First-principles data

CrF3 (space group #167)
functional: r2SCAN
fraction of the positive contribution to thermal expansion canceled by modes with negative Grüneisen parameters at room temperature (r2SCAN): 0.00 %
mean linear thermal expansion coefficient at room temperature within the full quasi-harmonic approximation (r2SCAN): 19.9 10⁻⁶/K
thermoelastic relaxation strength at room temperature (r2SCAN): 10.16 parts per thousand